First-principles data

Ni4Cd3Al (I4/mmm, tetragonal) / LDA / cell volume: 214.8 Å³ / number of atoms in the cell: 16 / volume per atom: 13.43 Å³
LaGaTe2 (P21/m) / r²SCAN / conventional cell volume (Z = 2): 239.5 Å³
LiAgZn2 (Fm-3m) / revTPSS / cell volume V (16 atoms): 226.8 Å³ / volume per atom: 14.18 Å³
SrTiCl6 (P1) / r²SCAN / unit cell volume (Z = 1): 220.0 Å³ / volume per atom: 27.50 Å³
Li4Ca3Si2N6 (C2/m) / r²SCAN / volume of the unit cell (Z = 2): 335.1 Å³
GaAlBN3 (P3m1, trigonal) / GGA-PBE / cell volume V: 113.8 Å³ / number of atoms in the cell: 12 / volume per atom: 9.481 Å³
Li4GeO3(O2) (Pmn2_1, orthorhombic) / r²SCAN / cell volume V: 167.4 Å³ / number of atoms in the cell: 20 / volume per atom: 8.370 Å³
Hf2SiS6 (P-31m) / r²SCAN+D4 / cell volume (9 atoms): 196.6 Å³
Zn3O(SO4)2 (P2_1/m, monoclinic) / r²SCAN / unit-cell volume (28 atoms): 345.2 Å³
Li2ZrSe3 (P63/mcm) / GGA-PBE / unit cell volume (Z = 2): 253.0 Å³
Mg3P (Pm-3m, cubic) / rSCAN / cell volume: 74.29 Å³ / number of atoms in the cell: 4
MoBTe3 (P-3m1, trigonal) / r²SCAN+D4 / conventional cell volume: 239.4 Å³ / number of formula units Z: 2 / volume per atom: 23.94 Å³
ZrSb (P2_13, cubic) / r²SCAN+rVV10 / cell volume (Z = 4): 180.7 Å³
NbW2Mo3 (Amm2, orthorhombic) / MACE-MPA-0 (machine-learned potential) / cell volume V: 194.1 Å³ / number of formula units Z: 2
BaSrGe2O6 (Fm-3m, cubic) / LDA / cell volume V: 450.2 Å³ / number of formula units Z: 4 / volume per atom: 11.26 Å³
ZrSe2 (Pca2_1, orthorhombic) / r²SCAN / unit cell volume: 280.4 Å³ / number of atoms in the cell: 12
SrAu2As2 (P4/nmm, tetragonal) / GGA-PBEsol / unit cell volume (10 atoms): 216.3 Å³
MoN (P6_3/mmc, hexagonal) / LDA / unit-cell volume: 77.60 Å³ / number of atoms in the cell: 8
NaBe2As2 (I4/mmm, tetragonal) / r²SCAN+rVV10 / conventional cell volume (10 atoms): 171.5 Å³
Li3Co4Ni2Ge3 (Imm2, orthorhombic) / HISS / cell volume V: 250.0 Å³ / number of atoms in the cell: 24 / volume per atom: 10.42 Å³
Cu2CrSnS4 (P-42m, tetragonal) / MACE-MPA-0 (machine-learned potential) / unit cell volume: 165.5 Å³ / number of atoms in the cell: 8 / volume per atom: 20.68 Å³
MgAl2S4 (R3m, rhombohedral) / r²SCAN / unit cell volume (hexagonal axes): 789.2 Å³ / number of formula units Z: 6
BiSbSe3 (R3m, rhombohedral) / PBEsol+D3 / conventional cell volume (hexagonal axes): 402.4 Å³ / number of atoms in the cell: 15 / volume per atom: 26.83 Å³
CaPb3Se4 (Cmmm) / r²SCAN+rVV10 / unit cell volume (16 atoms): 452.8 Å³